Calculated properties

With HSE06, we obtain for K₂PtCl₄F₂ in I4/mmm a calculated smallest direct gap of 3.34 eV, a calculated band-gap energy (incl. SOC) of 3.19 eV and a calculated smallest same-k valence-to-conduction gap with SOC of 3.19 eV.
With HSE06, we obtain for Cu3VTeS3 in R3m a calculated smallest direct gap of 2.03 eV, a calculated band-gap energy (incl. SOC) of 1.56 eV and a calculated smallest same-k valence-to-conduction gap with SOC of 2.02 eV.
With HSE06, we obtain for Tl₂PbCuCl₆ in I4mm a calculated smallest direct gap of 0.45 eV.
Calculations on BaSn₂Te₃ in C2/c with HSE06 yield a calculated smallest direct gap of 1.27 eV, a calculated band-gap energy (incl. SOC) of 1.13 eV and a calculated smallest same-k valence-to-conduction gap with SOC of 1.13 eV.
With HSE06, we obtain for NaCoZr₂F₁₁ in C2/m a calculated smallest direct gap of 5.18 eV.
With r2SCAN+U, we obtain for NaBa₂Ni₃O₆ in C2/m a calculated smallest direct gap of 0.78 eV.
With HSE06, we obtain for CrGeSe3 in P21/m a calculated smallest direct gap of 1.08 eV.
With HSE06, we obtain for Cd₃O₂F₂ in P2₁/c a calculated smallest direct gap of 2.53 eV and a calculated band-gap energy (incl. SOC) of 2.40 eV.
With HSE06, we obtain for C₂₆H₂₄Cd₂N₆O₁₄ in P1̄ a calculated smallest direct gap of 3.17 eV and a calculated band-gap energy (incl. SOC) of 3.13 eV.
Calculations on zinc tantalate (ZnTa₂O₆) in Imm2 with HSE06 yield a calculated smallest direct gap of 4.53 eV, a calculated band-gap energy (incl. SOC) of 4.41 eV and a calculated smallest same-k valence-to-conduction gap with SOC of 4.48 eV. Experiment gives ZnTa2O6 (Pbcn) a band gap of 4.36 eV.
With HSE06, we obtain for KLi₃Mg₄V₄Si₁₆O₄₈ in P1̄ a calculated smallest direct gap of 4.56 eV.
With HSE06, we obtain for CsPrCdTe3 in Cmcm (remark: 4f levels left out) a calculated smallest direct gap of 2.22 eV, a calculated band-gap energy (incl. SOC) of 1.90 eV and a calculated smallest same-k valence-to-conduction gap with SOC of 1.98 eV.